First-principles data

According to r2SCAN+rVV10, CSe2 (space group No. 62) has a computed band gap Eg of 2.63 eV. According to r2SCAN, Sc3BO6 (space group No. 36) has a convex hull distance ΔE_hull of 56 meV per atom, a cohesive energy per atom of 7.04 eV atom⁻¹ and a mass per unit volume of 3.98 g/cm3. At the r2SCAN level, Mg2Cu5Ga4 (space group No. 69) shows a Mg-site Vzz of 1.70 ×10²¹ V/m², an electric field gradient asymmetry η at the magnesium nucleus of 0.23, an unsigned quadrupole coupling constant (QCC) of Mg of 8.19 MHz, a highest zero-field quadrupole resonance frequency of the Mg nuclei of 2.43 MHz, a Ga-site Vzz of -8.44 ×10²¹ V/m² and an electric field gradient asymmetry η at the gallium nucleus of 0.31. At the DD-r2SCANH level, In2Al3P5 (space group I-4m2) shows a computed largest eigenvalue gap in the neighborhood of the Fermi level of 2.261 eV and a computed HOMO-LUMO energy gap ΔEHL of 2.261 eV. At the r2SCAN level, Ti8Mo2Rh (space group C2/m) shows an average Bader volume per Ti atom of 12.7 Å3, an average Bader volume per Mo atom of 24.4 Å3 and an average Bader volume per Rh atom of 27.5 Å3. According to HSE06, amorphous Se-As-Ge (41 at.% As and 10 at.% Ge, balance Se) (remark: a learned potential made the glass) has a computed band gap (tail states excluded) of 2.125 eV. At the MACE-MPA-0 (machine-learned potential) level, Tl2PdCl3Br (space group No. 38) shows a bulk modulus K of 11 GPa. At the r2SCAN level, CaNiRh (space group No. 74) (remark: metallic, and in good metals electrons carry most of the heat) shows an electron thermal conductivity ke at 300 K (WF law) of 40 W/(m·K), a B/G of 2.15, a longitudinal sound velocity vL of 5.19 km/s, a shear sound velocity of 2.78 km/s, a mean acoustic wave velocity of 3.11 km/s, a characteristic Debye temperature Θ of 365 K and a κph,min of 0.93 W/(m·K). At the r2SCAN+rVV10 with HSE06 band edges level, Bi vacancy in Bi2TeS2 (space group R3m) (site 3a at 0 0 0.21) (remark: further charges may be stable) shows a transition level (3+/+) above Ev of 0.15 eV, a transition level (3+/+) below Ec of 1.00 eV, a transition level (+/3-) above Ev of 0.52 eV and a transition level (+/3-) below Ec of 0.64 eV. According to r2SCAN+rVV10, LiPbSb (space group No. 129) has a m* of holes parallel to the (001) plane of 0.11 m_0 and a m*h,∥c of 1.1 m_0. According to HSE06, Tl2AgPSe4 (space group No. 82) has a computed smallest direct gap of 1.77 eV, a computed band gap in the presence of spin-orbit coupling of 1.65 eV and a computed direct band gap with SOC of 1.65 eV. According to r2SCAN, PdCu12Au3 (space group No. 123) has a shear modulus G of 57.6 GPa, an E of 155 GPa, a lateral contraction ratio ν of 0.34, a mass per unit volume of 11.8 g/cm3, a bulk modulus B of 164 GPa and a universal anisotropy factor AU of 1.1. According to r2SCAN with HSE06 band edges, V_Ge in MgGeN2 (space group No. 8) (Wyckoff position 2a (0.75, 0, 0.27)) (remark: further charges may be stable) has a double donor level (2+/+) above Ev of 0.19 eV, a double donor level (2+/+) below Ec of 2.57 eV, a donor level (+/0) above Ev of 0.50 eV, a donor level (+/0) below Ec of 2.25 eV, an acceptor level (0/-) above Ev of 1.83 eV and an acceptor level (0/-) below Ec of 0.93 eV. At the r2SCAN+U level, KTl2CeCl6 (space group No. 14) shows a formation energy of -2.01 eV atom⁻¹. At the r2SCAN level, CoPSe (space group Pbca) shows a mean atomic volume of 14.7 Å^3/atom. At the r2SCAN+U level, Sr2FeInO5 (space group Cmc21) shows an elastic tensor component C11 of 241 GPa, an elastic tensor component C12 of 84.2 GPa, an elastic tensor component C13 of 64.5 GPa, an elastic tensor component C22 of 179 GPa, an elastic tensor component C23 of 71.4 GPa and an elastic tensor component C33 of 140 GPa.